Task: estimate the DFT-r2SCAN result for Pd6Zn5In intermetallic [No. 65].
Answer: energy above hull 17 meV/atom, cohesive energy 3.44 eV/atom, states at Fermi level 0.24 per eV per atom, unenhanced Sommerfeld coefficient 6.8 mJ/(mol K²) and density 10.29 g/cm³

Q: What does PBEsol+DMFT give for the (110) facet of ScRu2Bi intermetallic [No. 225] (9.1 Å film)?
A: The electronic heat capacity coefficient γ is 6.312 mJ/(mol K²).

Q: What does DFT-r2SCAN give for TaPtSi (tantalum platinum silicide) [No. 62]?
A: The lowest optical phonon at the zone centre (negative if imaginary) is 44.63 cm⁻¹, the mean linear thermal expansion coefficient at 300 K is 8.190 10⁻⁶/K, the mean Grüneisen parameter at 300 K is 2.337, the heat capacity at constant pressure at 300 K is 70.14 J/(mol K) and the entropy at 298.15 K is 98.91 J/(mol K).

Q: What does r2SCAN+rVV10 give for amorphous As22Si16Se62 (remark: a learned potential made the glass)?
A: The vibrational entropy at 300 K is 4.59 k_B per atom and the zero-point energy is 32.9 meV/atom.